Cs2PbGeO4 [Pmmn]
functional: r²SCAN
electronic band gap at the r2SCAN level without SOC: 3.41 eV

La-Ti-Sn compound LaTiSn3 [P63/mmc]
functional: r²SCAN
zz component of the La electric-field-gradient tensor in its principal axis system: -0.61 ×10²¹ V/m²
EFG asymmetry parameter η at the La site: 0.00
modulus of the lanthanum nuclear quadrupole coupling e²Qq/h: 3.05 MHz
highest ν_NQR(La): 0.654 MHz
zz component of the Ti electric-field-gradient tensor in its principal axis system: -3.66 ×10²¹ V/m²
EFG asymmetry parameter η at the Ti site: 0.00